When Rb₂PdH₃Br₃ (P31m, #157) is calculated with r2SCAN, static, by perturbation theory, the powder's static d is 4.51 pm/V and the largest static d for like polarisations is 8.62 pm/V.
We ran PBEsol, static, by perturbation theory on RbNbO₃ (R3m, #160) and found that its powder's static d is 22.58 pm/V and its largest static d for like polarisations is 29.34 pm/V.